DFT results

Calculations on In4NAs3 [R3m] with GFN1-xTB (tight binding) yield an atomic volume of 24.6 Å^3/atom. With r2SCAN0, we obtain for monoclinic MgTi₂O₂(PO₄)₂ [P2₁/c, #14] a magnetic moment per atom of 0.00 μ_B/atom.